Computed values

Fr₂GeRnF₆ (space group #139), compare: mixture by PBEsol against the same mixture → PBEsol energy relative to the mixture of competing phases 28 meV per atom